First-principles data

LiAgCaBr4 [Imma] by r2SCAN+rVV10 shifted to the HSE06 gap -> absorption threshold for vertical transitions at α = 1 μm⁻¹ 4.42 eV, theoretical E_onset − Eg 0.12 eV, absorption threshold for vertical transitions at α = 10 μm⁻¹ 5.31 eV, direct absorption coefficient at 589 nm 0.00 per μm, ideal PCE at 0.5 μm absorber thickness (direct transitions only) 0.0 %
Fe2AlO2(BO3) [Pbam] by r2SCAN+U shifted to the HSE06 gap -> absorption threshold for vertical transitions at α = 1 μm⁻¹ 3.72 eV, theoretical E_onset − Eg 0.94 eV, absorption threshold for vertical transitions at α = 10 μm⁻¹ 6.16 eV, direct absorption coefficient at 589 nm 0.00 per μm, ideal PCE at 0.5 μm absorber thickness (direct transitions only) 2.4 %